Simulation summary

TlH5P2O8 (C2/c), holes / r2SCAN + spin-orbit coupling (remark: The holes are so heavy that they may hop rather than move in bands, which the calculation assumes) / Seebeck coefficient at 900 K (doping 1e+18 per cm³) 825 μV/K / Seebeck coefficient at 900 K (doping 1e+19 per cm³) 627 μV/K / Seebeck coefficient at 900 K (doping 1e+20 per cm³) 429 μV/K / Seebeck coefficient at 900 K (doping 1e+21 per cm³) 231 μV/K
ZnO, chlorine–nitrogen defect pair (Cl_O–N_O) / HSE06 (remark: shallow levels aren't counted) / highest stable charge 1 e / lowest stable charge 0 e
P-6m2 WN (0001) on a R-3 CaSnO3 (0001) substrate / r2SCAN+rVV10 / shortest distance across 2.59 Å / interface dipole 2.95 eV
Cu3PSe2S2 (Pmn2_1) / derived from HSE06, and from the study of doping limits (r2SCAN, against HSE06's band edges) / span between the two doping limits 1.57 eV
MoCrTlF6 (C2/c) / r2SCAN+U / calculated least direct gap 2.16 eV / calculated band gap with spin-orbit coupling 2.12 eV
NiCoHfSi3 (R3m) / r2SCAN-L / formation energy -0.42 eV/atom
SnCdSeTe (R3m), on the lattice of CdZnSeTe / PBEsol (remark: doubtful: a control may not isolate what it is meant to, or may not be quite as described) / mean distance to the nearest neighbour 2.827 Å / mean distance from the Sn site to its 4 nearest neighbours 3.000 Å
Ruddlesden-Popper TiSr2O4, nitrogen on the oxygen site, site 4c at 0 0.5 0 / r2SCAN with HSE06 band edges (remark: further charges may be stable) / transition level above valence band (+3/+2) 1.14 eV / transition level below conduction band (+3/+2) 2.38 eV / transition level above valence band (+2/0) 1.42 eV / transition level below conduction band (+2/0) 2.10 eV / transition level above valence band (0/-1) 1.64 eV / transition level below conduction band (0/-1) 1.88 eV
Cd3HgS4 (Amm2) / AM05 / hole mass (harmonic mean over directions) 0.223 m_e
Ir7Mn (Fm-3m) / r²SCAN / mean Bader charge (Mn) 1.06 e / mean Bader charge (Ir) -0.15 e
cristobalite-type BPO4 (I-4), N on O's site, in the growth that favours it most / r2SCAN with HSE06 band edges / formation energy with Fermi level in mid gap 1.75 eV
Mn5Si1.5Ge1.5 (P6_3/mcm), random alloy / r²SCAN / mean nearest neighbour distances (Mn–Si) 2.51 Å / mean nearest neighbour distances (Mn–Ge) 2.55 Å / mean nearest neighbour distances (Si–Si) 2.80 Å / mean nearest neighbour distances (Si–Ge) 2.86 Å / mean nearest neighbour distances (Ge–Ge) 2.90 Å